the PbS(100) [Fm-3m]/CdSe(110) [F-43m] heterojunction was studied in r2SCAN+rVV10 with HSE06 band edges, where its valence band offset Ev(PbS) − Ev(CdSe) equals 0.65 eV.

the CuInSe2(110) [I-42d]/ScAlN2(110) [Pmc21] [wurtzite (10-10)] heterojunction was studied in r2SCAN+rVV10 with HSE06 band edges, where its valence band offset Ev(CuInSe2) − Ev(ScAlN2) equals 0.99 eV and its conduction band offset Ec(CuInSe2) − Ec(ScAlN2) equals -2.48 eV.

the Li2AgSb(110) [F-43m]/SnO2(100) [P42/mnm] heterojunction was studied in r2SCAN+rVV10 with HSE06 band edges, where its valence band offset Ev(Li2AgSb) − Ev(SnO2) equals 3.82 eV and its conduction band offset Ec(Li2AgSb) − Ec(SnO2) equals 1.63 eV.

the AgGaSe2(101) [I-42d]/CdGeAs2(101) [I-42d] heterojunction, lattice match 2 was studied in r2SCAN+rVV10 with dielectric-dependent hybrid r2SCAN band edges (remark: this method missed its lab check), where its valence band offset Ev(AgGaSe2) − Ev(CdGeAs2) equals -1.10 eV and its conduction band offset Ec(AgGaSe2) − Ec(CdGeAs2) equals 0.05 eV.